DFT results

When Sr3Ni3Zn [Cmcm] is calculated with r2SCAN, the λ_dip (reflectance) is 470 nm and the R_min at the reflectivity dip is 50 %.
We ran r2SCAN on LaMgN3 [P-1] and found that its λ_dip (reflectance) is 600 nm and its R_min at the reflectivity dip is 14 %.